AlBaO6SrW (space group F-43m, no. 216)
functional: WC
volume of the unit cell (Z = 4): 479.9 Å³